Calculated properties

Si0.82Mg0.18OxNy glass (N/(N+O) = 0.38) | HSE06 (remark: a learned potential made the glass) | calculated gap with tail states 4.354 eV
amorphous Si38Al33La29 oxynitride with 8% N | HSE06 (remark: a learned potential made the glass) | calculated gap with tail states 4.615 eV
amorphous Si36Al27La20Y17 oxide | HSE06 (remark: a learned potential made the glass) | calculated gap with tail states 5.654 eV
Si0.62Al0.38O1.81 glass | r²SCAN (remark: a learned potential made the glass) | calculated gap with tail states 4.859 eV
Si0.55Y0.23Sr0.22OxNy glass (N/(N+O) = 0.35) | HSE06 (remark: a learned potential made the glass) | calculated gap with tail states 4.146 eV
Si0.68Y0.2Al0.12OxNy glass (N/(N+O) = 0.31) | r²SCAN (remark: a learned potential made the glass) | calculated gap with tail states 3.613 eV